First-principles data

a vertical SnS2/SnSe heterostructure of monolayers was studied in r²SCAN+rVV10 with HSE06 band edges (remark: unreliable, as it has next to no gap; this method failed a lab check: barrier for holes), where its hole barrier from the lower sheet into the upper equals 2.026 eV.
Within r²SCAN+rVV10 with HSE06 band edges, a vertical BiClTe/MoTe2 heterostructure of monolayers (remark: this method failed a lab check: barrier for holes) is found to have a hole barrier from the lower sheet into the upper of 0.904 eV.